{"compound": "Ga2SiGeO6", "space_group": "P31m", "method": "DFT-LDA", "remark": "doubtful", "hole mass (harmonic mean over directions) [m_e]": 1.031}
{"compound": "Na8CeO6", "space_group": "R-3", "method": "HSE", "calculated band gap [eV]": 4.3}
{"compound": "Ca2Bi3", "space_group": "Pnna", "method": "r2SCAN+rVV10", "resistivity times mean free path along worst axis [×10⁻¹⁶ Ω m²]": 82.5}
{"compound": "ZnH2", "space_group": "I-42d", "method": "r²SCAN", "volume [Å³ per atom]": 12}
{"compound": "fluorite-type PtGa2", "space_group": "Fm-3m", "method": "r²SCAN", "vibrational free energy (50 K) [meV/atom]": 23, "vibrational free energy (100 K) [meV/atom]": 18, "vibrational free energy (200 K) [meV/atom]": -6, "vibrational free energy (298 K) [meV/atom]": -42, "vibrational free energy (600 K) [meV/atom]": -196, "vibrational free energy (1000 K) [meV/atom]": -459}
{"compound": "LiMnInI4", "space_group": "P2_1/m", "method": "r2SCAN+U+rVV10", "quadrupole coupling size (Mn) [MHz]": 21.3, "highest NQR line (Mn) [MHz]": 6.39, "field gradient Vzz (In) [×10²¹ V/m²]": -2.91, "field gradient's asymmetry (In)": 0.28, "quadrupole coupling size (In) [MHz]": 54.2, "highest NQR line (In) [MHz]": 8.98}
{"compound": "Hf2FePd9", "space_group": "P4/mmm", "method": "r²SCAN", "mean Bader basin volume (Hf) [Å³]": 12.3, "mean Bader basin volume (Fe) [Å³]": 11.3, "mean Bader basin volume (Pd) [Å³]": 16.5}
{"compound": "DyPt3B", "space_group": "P4mm", "method": "r²SCAN", "remark": "metallic, and in good metals electrons carry most of the heat", "bulk over shear modulus": 3.16, "longitudinal sound speed [km/s]": 4.19, "transverse sound speed [km/s]": 1.98, "mean sound speed [km/s]": 2.23, "Debye temperature [K]": 264, "minimum lattice thermal conductivity [W/(m K)]": 0.72}
{"compound": "silicon(IV) fluoride (SiF4)", "space_group": "C2/c", "system": "-1% biaxial strain in the (001) plane", "method": "DD-r2SCANH", "calculated band gap [eV]": 15.4}
{"compound": "La2CoN3", "space_group": "Immm", "system": "double counting: fixed, bands: pbesol, kelvin: 600", "method": "PBEsol+DMFT at 600 K with a fixed double counting, paramagnetic", "paramagnet's gap by DMFT [eV]": 0.0, "paramagnet's largest lasting local moment along one axis by DMFT [μB]": 1.30, "largest instantaneous local moment along one axis by DMFT [μB]": 1.79}
{"compound": "MnTaO4", "space_group": "I4_1md", "method": "a test of r2SCAN+U's magnetic order (no splitting calculated)", "remark": "not an altermagnet", "mean altermagnetic splitting in HSE06 [eV]": 0.000}
{"compound": "Ti4Co", "space_group": "I4/m", "method": "r²SCAN", "elastic constant (C11) [GPa]": 180, "elastic constant (C12) [GPa]": 96.3, "elastic constant (C13) [GPa]": 83.2, "elastic constant (C33) [GPa]": 218, "elastic constant (C44) [GPa]": 55.1, "elastic constant (C66) [GPa]": 61.0}